Computed values

1. Ba2GaSnSe5 (space group Cmc21): r2SCAN+rVV10 worst-axis ρ_0λ 127 ×10⁻¹⁶ Ω m²
2. monoclinic Ca8Cu2Au (space group Cm): DFT (r2SCAN) cell volume per atom 32.4 Å³/atom
3. orthorhombic Pt4Ag (space group Immm): DFT (r2SCAN) main component V_zz of the EFG tensor at Ag 2.56 ×10²¹ V/m², electric field gradient asymmetry η at the silver nucleus 0.60
4. tetragonal Pd12Cu3Sn (space group P4/mmm): DFT (r2SCAN) Im ε_inter at ħω = 3 eV 9.8, Im ε_inter at ħω = 5 eV 6.1